DFT results

Sn₂Rh in I4/mcm | WC | unit cell volume (Z = 4): 238.4 Å³ | volume per atom: 19.86 Å³
MgScCu2 in Immm | PET-OMat-S (machine-learned potential) | cell volume: 130.3 Å³ | number of formula units Z: 2
Au₃Rb₃Sb₂ in R-3m | DFT-PBE | volume of the conventional unit cell (hexagonal axes): 839.3 Å³ | number of formula units Z: 3
ZrAl2 in Fd-3m | DFT-PBE | unit cell volume (Z = 8): 426.1 Å³